{"compound": "HP-LaPtSn", "method": "r2SCAN", "DOS at the Fermi level [per eV per atom]": 0.27}
{"compound": "Na₃AgU₂S₆ (sodium silver uranium sulfide)", "space_group": "C2/m", "method": "r2SCAN", "DOS at the Fermi level [per eV per atom]": 0.15}
{"compound": "SrAg₆Au₆ intermetallic", "space_group": "Immm", "method": "r2SCAN", "DOS at the Fermi level [per eV per atom]": 0.27}
{"compound": "Rh5Zn2SiB2", "space_group": "P4/mbm", "method": "r2SCAN", "DOS at the Fermi level [per eV per atom]": 0.20}
{"compound": "V₂MoB₆ (vanadium molybdenum boride)", "space_group": "P6/mmm", "method": "r2SCAN", "DOS at the Fermi level [per eV per atom]": 0.36}
{"compound": "ScFe₂Ge₂ (scandium iron germanide)", "space_group": "I4/mmm", "method": "r2SCAN", "DOS at the Fermi level [per eV per atom]": 0.37}
{"compound": "Mg₂In₄Ga intermetallic", "space_group": "P1", "method": "r2SCAN", "DOS at the Fermi level [per eV per atom]": 0.37}
{"compound": "InSnTe₂ (indium tin telluride)", "space_group": "R3̄m", "method": "r2SCAN+rVV10", "DOS at the Fermi level [per eV per atom]": 0.43}
{"compound": "NdAu₂In intermetallic", "space_group": "Fm3̄m", "method": "r2SCAN", "DOS at the Fermi level [per eV per atom]": 0.37}
{"compound": "MgIn12Sn3", "space_group": "P4/mmm", "method": "r2SCAN", "DOS at the Fermi level [per eV per atom]": 0.44}
{"compound": "Cu3Se2Br", "space_group": "Cc", "method": "r2SCAN", "DOS at the Fermi level [per eV per atom]": 0.66}
{"compound": "Ti₂Nb₂GaC₃ (titanium niobium gallium carbide)", "space_group": "P6₃/mmc", "method": "r2SCAN", "DOS at the Fermi level [per eV per atom]": 0.58}
{"compound": "Zr2TaZn6", "space_group": "P6/mmm", "method": "r2SCAN", "DOS at the Fermi level [per eV per atom]": 0.67}
{"compound": "ZnMn2S4", "space_group": "Fd-3m", "method": "r2SCAN", "DOS at the Fermi level [per eV per atom]": 0.43}
{"compound": "BaCaMgZn intermetallic", "space_group": "F4̄3m", "method": "r2SCAN", "DOS at the Fermi level [per eV per atom]": 0.80}
{"compound": "Sc₂ZrAs₃ (scandium zirconium arsenide)", "space_group": "Pnma", "method": "r2SCAN", "DOS at the Fermi level [per eV per atom]": 0.27}